First-principles data

## Cu17Mg7O24 (space group Pmm2)
r2SCAN results
density of states effective mass for electrons: 2.0 m_0
effective density of states at the conduction band edge at room temperature: 7e+19 cm⁻³
CB1–CB2 separation within the CBM spin channel: 0.39 eV
spin splitting between the conduction band edges: 0.44 eV
valence-band hole effective mass: 2.2 m_0
DOS effective mass m*_DOS (holes): 1.3 m_0

## V2Rh3Ir3 (space group Pmmm)
r2SCAN results
real part of the dielectric function at 633 nm: -1.8
optical dielectric constant (imaginary part, 633 nm): 59